1. GaSb (Pa-3): optPBE-vdW volume of the unit cell 447.7 Å³, number of atoms in the cell 16
2. NbTaAg2Te5 (Fmmm): r2SCAN+rVV10 conventional cell volume 1912 Å³, number of formula units Z 8
3. CrB-type NiB: DFT (LDA) cell volume (Z = 4) 61.31 Å³, volume per atom 7.663 Å³
4. CdSO3 (P21/c): DFT (r2SCAN) unit cell volume (Z = 4) 277.6 Å³
5. AlNi12Sb3 (P4/mmm): HSEsol unit cell volume (Z = 1) 187.4 Å³
6. Bi2Ca2SrBaO (I4mm): MACE-MPA-0+D3(BJ) (machine-learned potential) volume of the conventional unit cell (14 atoms) 411.0 Å³
7. AlGaNa2O4 (I-4): DFT (LDA) unit cell volume 193.7 Å³, number of formula units Z 2
8. Hg2SrAs2 (P-3m1): DFT (LDA) cell volume (5 atoms) 122.3 Å³